Compound; Symmetry; Theory; Result
PtRh2Ru; I4/mmm, no. 139; r2SCAN meta-GGA; "conventional cell volume 112.2 Å³; number of formula units Z 2; volume per atom 14.02 Å³"
Zr2SbP; P63/mmc, no. 194; PET-OMat-S (machine-learned potential); "volume of the unit cell 171.0 Å³; number of formula units Z 2"
Zr4PdZn; Cmmm; r2SCAN meta-GGA; unit cell volume (12 atoms) 243.1 Å³
CaMg2Bi2; P-3m1; r2SCAN meta-GGA; "conventional cell volume 150.3 Å³; number of formula units Z 1"
RbAsCl6; R-3, no. 148; rev-vdW-DF2; "cell volume V (hexagonal axes) 629.0 Å³; number of atoms in the cell 24; volume per atom 26.21 Å³"
Pt3Rb2Te4; Fmmm, no. 69; r2SCAN+rVV10; "unit cell volume 1115 Å³; number of atoms in the cell 36"
V2Ag2MgBaO8; P-3, no. 147; DFT-LDA; "unit-cell volume 179.0 Å³; number of formula units Z 1"
TiCoCa2O6; P21/c, no. 14; r2SCAN+U; cell volume (20 atoms) 211.0 Å³
face-centered cubic molybdenum; -; PET-OMAD-S (machine-learned potential); "conventional cell volume 62.08 Å³; number of atoms in the cell 4"
Mn3Cs2Te4; Ibam, no. 72; r2SCAN meta-GGA; unit cell volume (Z = 4) 1297 Å³
IrRh3Y2Ge4; P-4m2, no. 115; r2SCAN meta-GGA; "volume of the conventional unit cell 174.3 Å³; number of atoms in the cell 10"
RuCoRh; P3m1; DFT (PBEsol); "unit cell volume 37.56 Å³; number of atoms in the cell 3"
Np2AcCs2O7; P21, no. 4; r2SCAN+U; "volume of the conventional unit cell (24 atoms) 462.5 Å³; volume per atom 19.27 Å³"
wurtzite CdTe; P63mc; DFT (PBE); "volume of the unit cell (Z = 2) 147.2 Å³; volume per atom 36.81 Å³"
Cu2Eu3Se4; C2/m, no. 12; r2SCAN meta-GGA; "unit-cell volume 425.0 Å³; number of atoms in the cell 18"
Sr2CuInO4; P21/c; r2SCAN meta-GGA; "unit cell volume 262.9 Å³; number of formula units Z 2; volume per atom 16.43 Å³"